First-principles data

With HSE06 hybrid DFT, we obtain for orthorhombic RuPtO4 (Cmmm, no. 65) (+2.4% biaxial strain in (001), no Poisson relaxation) (remark: doubtful: the run may have ended in a false, metastable or unconverged electronic or spin state; without LO-TO splitting) a highest zone-center phonon of 705 cm-1.